Computed values

Q: What does DFT (r2SCAN) give for La$_2$BaO$_4$ (space group Cmcm, no. 63)?
A: The cell volume (Z = 4) is 515.2 Å³.

Task: estimate the DFT (r2SCAN) result for Lu3TlN (space group Pm-3m).
Answer: cell volume (5 atoms) 100.9 Å³